DFT results

| Compound | Space group | Method | Remark | Result |
|---|---|---|---|---|
| orthorhombic Pd3S | #63 | r²SCAN | metallic, and in good metals electrons carry most of the heat | electronic thermal conductivity LσT at 300 K (Wiedemann–Franz) 24 W m⁻¹ K⁻¹; B/G ratio 2.96; v_l 4.44 km s⁻¹; v_t 2.14 km s⁻¹; Debye sound velocity v_D 2.41 km s⁻¹; characteristic Debye temperature Θ 286 K; minimum lattice contribution to the thermal conductivity 0.77 W m⁻¹ K⁻¹ |
| tetragonal MgCdTe2 | #122 | r2SCAN+rVV10 | - | B/G ratio 3.05; v_l 3.48 km s⁻¹; v_t 1.66 km s⁻¹; Debye sound velocity v_D 1.87 km s⁻¹; characteristic Debye temperature Θ 172 K; minimum lattice contribution to the thermal conductivity 0.36 W m⁻¹ K⁻¹ |
| orthorhombic Rb2PdSe2 | #71 | r2SCAN+rVV10 | - | shortest Pd–Se bond length 2.50 angstrom; shortest Rb–Se bond length 3.47 angstrom |
| orthorhombic BaAcMnS4 | #63 | r²SCAN | - | bare plasma frequency ω_pl 1.58 eV; v_F,rms 4.29 ×10⁵ m/s; bulk resistivity × electron mean free path 91.1 ×10⁻¹⁶ Ω m²; minimum plasma energy ħω_p 0.88 eV; highest plasma frequency ω_p in any direction 1.85 eV; ρ × λ (best axis) 67.2 ×10⁻¹⁶ Ω m² |